Simulation summary

Calculations on Na2SiO2(OH)2·5H2O (P21) with r²SCAN+rVV10 yield an elastic stiffness constant C46 of 1.5 GPa.
With r²SCAN+rVV10 and r²SCAN, we obtain for BaAg2HfS4 (I222) an elastic stiffness constant C11 of 84.3 GPa, an elastic stiffness constant C12 of 38.2 GPa, an elastic stiffness constant C13 of 31.6 GPa, an elastic stiffness constant C22 of 57.0 GPa, an elastic stiffness constant C23 of 26.1 GPa and an elastic stiffness constant C33 of 62.6 GPa.
Calculations on HoTl (Pm3̄m, no. 221) with r²SCAN yield an elastic stiffness constant C11 of 73.2 GPa, an elastic stiffness constant C12 of 57.4 GPa and an elastic stiffness constant C44 of 35.2 GPa.
Calculations on GdCoH6 (R-3m) with r²SCAN yield an elastic stiffness constant C11 of 183 GPa, an elastic stiffness constant C12 of 46.2 GPa, an elastic stiffness constant C13 of 41.0 GPa, an elastic stiffness constant C33 of 143 GPa, an elastic stiffness constant C44 of 44.2 GPa and an elastic stiffness constant C14 of -1.7 GPa.
With r²SCAN, we obtain for ZnBe₂Se₃ (Cc, no. 9) an elastic stiffness constant C44 of 40.7 GPa, an elastic stiffness constant C55 of 39.8 GPa, an elastic stiffness constant C66 of 49.7 GPa, an elastic stiffness constant C15 of 13.2 GPa, an elastic stiffness constant C25 of -12.3 GPa and an elastic stiffness constant C35 of 0.9 GPa.
Calculations on BaMnS₃ (C2/c, no. 15) with r²SCAN yield an elastic stiffness constant C11 of 83.6 GPa, an elastic stiffness constant C12 of 30.2 GPa, an elastic stiffness constant C13 of 23.2 GPa, an elastic stiffness constant C22 of 87.1 GPa, an elastic stiffness constant C23 of 23.2 GPa and an elastic stiffness constant C33 of 113 GPa.
With r²SCAN+U, we obtain for Fe3O2F4 (C2/m) an elastic stiffness constant C46 of 0.9 GPa.
With r²SCAN, we obtain for La₃PdAg₃ (Imm2, no. 44) an elastic stiffness constant C11 of 55.7 GPa, an elastic stiffness constant C12 of 42.0 GPa, an elastic stiffness constant C13 of 41.5 GPa, an elastic stiffness constant C22 of 85.8 GPa, an elastic stiffness constant C23 of 54.9 GPa and an elastic stiffness constant C33 of 82.0 GPa.
Calculations on La4TeSeS2 (P2/m) with r²SCAN+rVV10 yield an elastic stiffness constant C11 of 123 GPa, an elastic stiffness constant C12 of 42.9 GPa, an elastic stiffness constant C13 of 58.8 GPa, an elastic stiffness constant C22 of 123 GPa, an elastic stiffness constant C23 of 58.8 GPa and an elastic stiffness constant C33 of 108 GPa.
Calculations on FeNi4Pd (C2/m) with r²SCAN yield an elastic stiffness constant C46 of -1.2 GPa.
With r²SCAN+U, we obtain for NiWO(PO₄)₂ (Pnma, no. 62) an elastic stiffness constant C44 of 30.4 GPa, an elastic stiffness constant C55 of 11.0 GPa and an elastic stiffness constant C66 of 39.6 GPa.
Calculations on TiMoRh₆ (P4/mmm, no. 123) with r²SCAN yield an elastic stiffness constant C11 of 519 GPa, an elastic stiffness constant C12 of 112 GPa, an elastic stiffness constant C13 of 193 GPa, an elastic stiffness constant C33 of 442 GPa, an elastic stiffness constant C44 of 202 GPa and an elastic stiffness constant C66 of 116 GPa.
With r²SCAN+rVV10, we obtain for Ti₂PS₁₀ (P2₁2₁2, no. 18) an elastic stiffness constant C11 of 86.5 GPa, an elastic stiffness constant C12 of 7.6 GPa, an elastic stiffness constant C13 of 11.4 GPa, an elastic stiffness constant C22 of 23.8 GPa, an elastic stiffness constant C23 of 3.9 GPa and an elastic stiffness constant C33 of 22.8 GPa.
With r²SCAN, we obtain for Sr3Ni3Ga4 (R3m) an elastic stiffness constant C11 of 110 GPa, an elastic stiffness constant C12 of 44.0 GPa, an elastic stiffness constant C13 of 46.5 GPa, an elastic stiffness constant C33 of 94.4 GPa, an elastic stiffness constant C44 of 35.6 GPa and an elastic stiffness constant C14 of 8.0 GPa.
With r²SCAN, we obtain for BaMg3Si2 (C2/m) an elastic stiffness constant C11 of 94.3 GPa, an elastic stiffness constant C12 of 23.5 GPa, an elastic stiffness constant C13 of 21.4 GPa, an elastic stiffness constant C22 of 98.4 GPa, an elastic stiffness constant C23 of 29.5 GPa and an elastic stiffness constant C33 of 83.6 GPa.
With r²SCAN, we obtain for Sm₂O₂Te (I4/mmm, no. 139) an elastic stiffness constant C11 of 184 GPa, an elastic stiffness constant C12 of 44.7 GPa, an elastic stiffness constant C13 of 42.3 GPa, an elastic stiffness constant C33 of 127 GPa, an elastic stiffness constant C44 of 23.1 GPa and an elastic stiffness constant C66 of 59.4 GPa.
With r²SCAN+rVV10, we obtain for C₃H₅Cl₃MnN₂ (C2/c, no. 15) an elastic stiffness constant C11 of 30.7 GPa, an elastic stiffness constant C12 of 10.0 GPa, an elastic stiffness constant C13 of 11.0 GPa, an elastic stiffness constant C22 of 35.1 GPa, an elastic stiffness constant C23 of 12.9 GPa and an elastic stiffness constant C33 of 30.9 GPa.
With r²SCAN, we obtain for Ir2AgB2 (I4/mmm) an elastic stiffness constant C11 of 350 GPa, an elastic stiffness constant C12 of 100 GPa, an elastic stiffness constant C13 of 146 GPa, an elastic stiffness constant C33 of 287 GPa, an elastic stiffness constant C44 of 114 GPa and an elastic stiffness constant C66 of 72.3 GPa.
Calculations on LiSr₃MoO₆ (C2/c, no. 15) with r²SCAN+U yield an elastic stiffness constant C46 of -2.4 GPa.
With r²SCAN, we obtain for Ru₂Si (C2/m, no. 12) an elastic stiffness constant C44 of 136 GPa, an elastic stiffness constant C55 of 144 GPa, an elastic stiffness constant C66 of 169 GPa, an elastic stiffness constant C15 of -33.3 GPa, an elastic stiffness constant C25 of -14.0 GPa and an elastic stiffness constant C35 of 1.9 GPa.
Calculations on BaZnGe (P6₃/mmc, no. 194) with r²SCAN yield an elastic stiffness constant C11 of 99.0 GPa, an elastic stiffness constant C12 of 20.3 GPa, an elastic stiffness constant C13 of 24.9 GPa, an elastic stiffness constant C33 of 74.5 GPa and an elastic stiffness constant C44 of 30.5 GPa.
Calculations on C₁₃H₁₃CuN₃O₃ (P2₁, no. 4) with r²SCAN+rVV10 yield an elastic stiffness constant C46 of -1.3 GPa.
Calculations on SrPdAgSi₂ (I4̄m2, no. 119) with r²SCAN yield an elastic stiffness constant C11 of 155 GPa, an elastic stiffness constant C12 of 47.2 GPa, an elastic stiffness constant C13 of 73.0 GPa, an elastic stiffness constant C33 of 156 GPa, an elastic stiffness constant C44 of 55.0 GPa and an elastic stiffness constant C66 of 38.0 GPa.
Calculations on SrLaMnNbO₆ (Pc, no. 7) with r²SCAN+U and HSE06 yield an elastic stiffness constant C11 of 242 GPa, an elastic stiffness constant C12 of 106 GPa, an elastic stiffness constant C13 of 113 GPa, an elastic stiffness constant C22 of 210 GPa, an elastic stiffness constant C23 of 106 GPa and an elastic stiffness constant C33 of 225 GPa.